Calculated properties

Compound	Symmetry	Method	Result
Sm3OSF5	Pm, #6	r2SCAN meta-GGA	average net Bader charge per Sm atom 2.27 e; average net Bader charge per O atom -1.38 e; average net Bader charge per S atom -1.34 e; average net Bader charge per F atom -0.82 e
dibismuth triselenide	C2/m, #12	r²SCAN+rVV10	average net Bader charge per Bi atom 1.08 e; average net Bader charge per Se atom -0.72 e
FrP5	Pmc21	r²SCAN+rVV10	average net Bader charge per Fr atom 0.79 e; average net Bader charge per P atom -0.16 e
Ir2InGa2	P4/mbm, #127	r2SCAN meta-GGA	average net Bader charge per Ir atom -1.04 e; average net Bader charge per In atom 0.64 e; average net Bader charge per Ga atom 0.72 e
Rb3Eu(BO3)2	Pnnm, #58	r2SCAN meta-GGA	average net Bader charge per Rb atom 0.84 e; average net Bader charge per Eu atom 2.13 e; average net Bader charge per B atom 2.39 e; average net Bader charge per O atom -1.57 e
BaPtSi2	Cmcm, #63	r2SCAN meta-GGA	average net Bader charge per Ba atom 1.23 e; average net Bader charge per Pt atom -1.52 e; average net Bader charge per Si atom 0.14 e
Ag6UF12	R-3, #148	r2SCAN meta-GGA	average net Bader charge per Ag atom 0.88 e; average net Bader charge per U atom 3.10 e; average net Bader charge per F atom -0.70 e
Na3IrO4	Cmmm, #65	r2SCAN meta-GGA	average net Bader charge per Na atom 0.87 e; average net Bader charge per Ir atom 1.91 e; average net Bader charge per O atom -1.13 e
SrMn(SeO3)2	P2_1/c, #14	r²SCAN+U	average net Bader charge per Sr atom 1.69 e; average net Bader charge per Mn atom 1.56 e; average net Bader charge per Se atom 2.04 e; average net Bader charge per O atom -1.22 e
Ti6RuSn2	P-62m	r2SCAN meta-GGA	average net Bader charge per Ti atom 1.00 e; average net Bader charge per Ru atom -2.59 e; average net Bader charge per Sn atom -1.70 e
BaZnBe2O4	P-62c, #190	r2SCAN meta-GGA	average net Bader charge per Ba atom 1.56 e; average net Bader charge per Zn atom 1.18 e; average net Bader charge per Be atom 1.76 e; average net Bader charge per O atom -1.57 e
Ba3La7Cr7Ti3O30	P1, #1	r²SCAN+U	average net Bader charge per Ba atom 1.56 e; average net Bader charge per La atom 2.15 e; average net Bader charge per Cr atom 1.86 e; average net Bader charge per Ti atom 2.35 e; average net Bader charge per O atom -1.33 e
Au2InBi	Pmmn, #59	r2SCAN meta-GGA	average net Bader charge per Au atom -0.62 e; average net Bader charge per In atom 0.78 e; average net Bader charge per Bi atom 0.46 e
Pt2NbGe	Pmma, #51	r2SCAN meta-GGA	average net Bader charge per Pt atom -0.78 e; average net Bader charge per Nb atom 1.38 e; average net Bader charge per Ge atom 0.18 e
Cs3Rb2KAs2	P3m1, #156	r²SCAN+rVV10	average net Bader charge per Cs atom 0.61 e; average net Bader charge per Rb atom 0.66 e; average net Bader charge per K atom 0.72 e; average net Bader charge per As atom -1.93 e
MnPd3Au2	Cmmm, #65	r2SCAN meta-GGA	average net Bader charge per Mn atom 1.04 e; average net Bader charge per Pd atom -0.15 e; average net Bader charge per Au atom -0.29 e
Y3P2Te	P63/mmc	r²SCAN+rVV10	average net Bader charge per Y atom 1.78 e; average net Bader charge per P atom -1.98 e; average net Bader charge per Te atom -1.37 e
CaIrZn	Imma, #74	r2SCAN meta-GGA	average net Bader charge per Ca atom 1.32 e; average net Bader charge per Ir atom -1.31 e; average net Bader charge per Zn atom -0.01 e
YMgAl2	P4/mmm	r2SCAN meta-GGA	average net Bader charge per Y atom 1.27 e; average net Bader charge per Mg atom 1.40 e; average net Bader charge per Al atom -1.34 e
CaTaAsO6	P-31c	r2SCAN meta-GGA	average net Bader charge per Ca atom 1.68 e; average net Bader charge per Ta atom 3.02 e; average net Bader charge per As atom 2.89 e; average net Bader charge per O atom -1.26 e
ordered Hf1.5Zr0.5Co	Pmc2_1, #26	r2SCAN meta-GGA	average net Bader charge per Hf atom 1.09 e; average net Bader charge per Zr atom 1.21 e; average net Bader charge per Co atom -2.24 e
FeNbMoO6	P4_2nm, #102	r²SCAN+U	average net Bader charge per Fe atom 1.55 e; average net Bader charge per Nb atom 2.89 e; average net Bader charge per Mo atom 2.69 e; average net Bader charge per O atom -1.19 e
Ti2Co2Au	P4/mbm	r2SCAN meta-GGA	average net Bader charge per Ti atom 1.39 e; average net Bader charge per Co atom -0.91 e; average net Bader charge per Au atom -0.95 e
LiTbSe2	R-3m, #166	r2SCAN meta-GGA	average net Bader charge per Li atom 0.91 e; average net Bader charge per Tb atom 1.88 e; average net Bader charge per Se atom -1.39 e
Ra3TiTa2O9	P-1	r²SCAN+U	average net Bader charge per Ra atom 1.61 e; average net Bader charge per Ti atom 1.75 e; average net Bader charge per Ta atom 2.89 e; average net Bader charge per O atom -1.38 e
AcPuO4(OH)2	P-1	r²SCAN+U	average net Bader charge per Ac atom 2.42 e; average net Bader charge per Pu atom 2.77 e; average net Bader charge per O atom -1.07 e; average net Bader charge per H atom 0.61 e
xonotlite (Ca6Si6O17(OH)2)	P-1, #2	r2SCAN meta-GGA	average net Bader charge per Ca atom 1.64 e; average net Bader charge per H atom 0.58 e; average net Bader charge per Si atom 3.33 e; average net Bader charge per O atom -1.63 e
La7Ni2S2	Imm2, #44	r2SCAN meta-GGA	average net Bader charge per La atom 0.92 e; average net Bader charge per Ni atom -1.70 e; average net Bader charge per S atom -1.51 e
Na5LuW4O16	I4_1/a, #88	r2SCAN meta-GGA	average net Bader charge per Na atom 0.90 e; average net Bader charge per Lu atom 2.31 e; average net Bader charge per W atom 2.97 e; average net Bader charge per O atom -1.17 e
Fr2MoI6	Fm-3m, #225	r²SCAN+U+rVV10	average net Bader charge per Fr atom 0.83 e; average net Bader charge per Mo atom 1.24 e; average net Bader charge per I atom -0.48 e
SrAu4In	F-43m	r2SCAN meta-GGA	average net Bader charge per Sr atom 1.42 e; average net Bader charge per Au atom -0.44 e; average net Bader charge per In atom 0.34 e
Ba3Au4Sn2	C2/m, #12	r2SCAN meta-GGA	average net Bader charge per Ba atom 1.34 e; average net Bader charge per Au atom -0.86 e; average net Bader charge per Sn atom -0.30 e